First-principles data

## Ni2TiSi2O8 [No. 7], element: Li
r2SCAN+U results
calculated band gap after filling with lithium: 2.10 eV